{"compound": "AlY₂ScN₄", "space_group": "P2/m", "method": "r2SCAN meta-GGA", "unit cell volume (8 atoms) [Å³]": 98.42}
{"compound": "Bi₂CaTe₄", "space_group": "R-3m", "method": "r2SCAN+rVV10", "conventional cell volume (hexagonal axes) [Å³]": 723.2, "number of atoms in the cell": 21}
{"compound": "δ-WN", "space_group": "P-6m2", "method": "LAK", "unit cell volume (2 atoms) [Å³]": 20.67}
{"compound": "HoGaO3", "space_group": "Pnma", "method": "r2SCAN meta-GGA", "unit cell volume [Å³]": 217.8, "number of atoms in the cell": 20}
{"compound": "Mg₂Hg₂SeTe₃", "space_group": "P3m1", "method": "GGA-PBEsol", "cell volume [Å³]": 260.6, "number of formula units Z": 1}
{"compound": "W₅Ti", "space_group": "P-3m1", "method": "r2SCAN meta-GGA", "volume of the conventional unit cell (6 atoms) [Å³]": 94.75}
{"compound": "V₂HfB₆", "space_group": "P6/mmm", "method": "GGA-PBEsol", "unit cell volume [Å³]": 75.92, "number of formula units Z": 1}
{"compound": "Al₃PAs₂", "space_group": "I-4m2", "method": "PW91", "unit-cell volume [Å³]": 270.9, "number of atoms in the cell": 12}
{"compound": "γ-SnCu₃", "space_group": "Fm-3m", "method": "r2SCAN meta-GGA", "unit cell volume (16 atoms) [Å³]": 225.0, "volume per atom [Å³]": 14.06}
{"compound": "Ba5In4Se3", "space_group": "I4/mmm", "method": "r2SCAN meta-GGA", "volume of the unit cell (24 atoms) [Å³]": 859.2}
{"compound": "V₅FeO₁₂", "space_group": "P1", "method": "r2SCAN+U", "unit-cell volume (Z = 1) [Å³]": 243.0}
{"compound": "AgNiSr", "space_group": "I4/mmm", "method": "r2SCAN meta-GGA", "unit cell volume (12 atoms) [Å³]": 278.4}
{"compound": "HfBaO₂", "space_group": "R3m", "method": "GGA-PBE", "unit cell volume (hexagonal axes, Z = 3) [Å³]": 246.0}
{"compound": "CoGa2Al6", "space_group": "P-62m", "method": "SevenNet-0 (machine-learned potential)", "remark": "doubtful: it relaxed to a cell whose proportions differ from the given one's by over 8%", "unit-cell volume (9 atoms) [Å³]": 150.0}
{"compound": "BaLi₂Se₂", "space_group": "P-3m1", "method": "r2SCAN meta-GGA", "unit-cell volume (5 atoms) [Å³]": 129.3, "volume per atom [Å³]": 25.86}
{"compound": "CdFeTeO6", "space_group": "P312", "method": "r2SCAN+U", "unit-cell volume [Å³]": 109.4, "number of formula units Z": 1}
{"compound": "T-50 B", "method": "r2SCAN meta-GGA", "cell volume (50 atoms) [Å³]": 385.0, "volume per atom [Å³]": 7.700}
{"compound": "Ag₂Pt", "space_group": "P-3m1", "method": "r2SCAN meta-GGA", "volume of the conventional unit cell [Å³]": 48.95, "number of atoms in the cell": 3}
{"compound": "wurtzite AlP", "method": "GGA-PBEsol", "unit cell volume [Å³]": 81.72, "number of formula units Z": 2}
{"compound": "layered perovskite TiSr₂O₄", "method": "GGA-PBE", "volume of the unit cell [Å³]": 195.4, "number of atoms in the cell": 14}
{"compound": "ordered Sn₂Se₀.₅S₂.₅", "space_group": "Pm", "method": "rVV10", "conventional cell volume [Å³]": 245.8, "number of atoms in the cell": 10, "volume per atom [Å³]": 24.58}
{"compound": "Ir₃LaGe₂", "space_group": "P6/mmm", "method": "r2SCAN meta-GGA", "cell volume V [Å³]": 106.6, "number of formula units Z": 1}
{"compound": "AlIn₅Sb₃As₃", "space_group": "P3m1", "method": "GGA-PBEsol", "unit-cell volume (Z = 1) [Å³]": 364.6}
{"compound": "ZnSrHg₂O₄", "space_group": "P2/m", "method": "r2SCAN meta-GGA", "unit cell volume (8 atoms) [Å³]": 132.0, "volume per atom [Å³]": 16.49}
{"compound": "RhErSi", "space_group": "Pnma", "method": "r2SCAN meta-GGA", "unit cell volume [Å³]": 209.9, "number of formula units Z": 4, "volume per atom [Å³]": 17.49}
{"compound": "SnRuTeO7", "space_group": "P21/c", "method": "r2SCAN+rVV10", "cell volume (40 atoms) [Å³]": 447.6}
{"compound": "Pb5C2Ge2Sn", "space_group": "R3m", "method": "r2SCAN+SOC", "unit-cell volume (hexagonal axes) [Å³]": 769.3, "number of atoms in the cell": 30}
{"compound": "InRb", "space_group": "Fd-3m", "method": "GGA-PBEsol", "unit cell volume (16 atoms) [Å³]": 540.5, "volume per atom [Å³]": 33.78}
{"compound": "Hg₁₁CdS₁₂", "space_group": "Pm", "method": "Stillinger-Weber (force field)", "cell volume V (24 atoms) [Å³]": 602.5, "volume per atom [Å³]": 25.10}
{"compound": "AuK₃H₅", "space_group": "I4/mcm", "method": "GGA-PBEsol", "cell volume (Z = 4) [Å³]": 634.0}
{"compound": "NbLaBa₂O₆", "space_group": "P4/mmm", "method": "GGA-PBEsol", "unit cell volume (Z = 1) [Å³]": 163.9, "volume per atom [Å³]": 16.39}
{"compound": "LaK₂RbBr₆", "space_group": "R3", "method": "vdW-DF2", "conventional cell volume (hexagonal axes) [Å³]": 1293, "number of atoms in the cell": 30, "volume per atom [Å³]": 43.09}